Simulation summary

DFT (r2SCAN) run on Y2Ru2O7 in Fd-3m, interstitial P (remark: may include the filling of a band) finished: interstitial phosphorus binding energy = 0.35 eV
DFT (r2SCAN) run on Zr3Zn3N in Fd-3m, interstitial P finished: interstitial phosphorus binding energy = 0.04 eV, excess volume of the cell with one added P atom over the pristine cell = 14.9 Å3, change in total cell magnetisation on addition of one phosphorus atom = 0.00 μB